Simulation summary

formula & space group & method & remark & energy above hull [meV/atom] \\
\hline
EuAmO4 & R-3m & r2SCAN & One compound that might be among its lowest competing phases, Eu5Am5O19 (structure by analogy, space group P1, with 29 atoms in its primitive cell), went uncalculated, so the energy above the hull may be too low & 0.0 \\